Calculated properties

* intermetallic Mo2Ag2CoAl3 [P4mm]: r2SCAN formation enthalpy 0.09 eV per atom
* intermetallic Li5Hg3 [Cmmm]: r2SCAN color coordinate L* 94, redness (a*) 0.00, CIELAB b* -1, C* value in CIELAB color space 1
* sillenite Bi12O20Si: r2SCAN highest polar LO phonon frequency 848 1/cm
* intermetallic MgCuAu14 [P4/mmm]: r2SCAN density of states at the Fermi level with spin-orbit coupling 0.28 per eV per atom